We ran HSE on CdAs2 (I4122) and found that its net magnetization is 0.0 μB/atom.

We ran GGA-PBEsol on Ca2IrAlO6 (C2/m) (on the lattice of Ca2IrGaO6) and found that its net magnetization is 0.1 μB/atom.

We ran r²SCAN on MgV2O6 (P-31m) and found that its net magnetization is 0.0 μB/atom.

When ScTa2Fe3 (P4/mmm, no. 123) is calculated with EV93, the net magnetization is 0.2 μB/atom.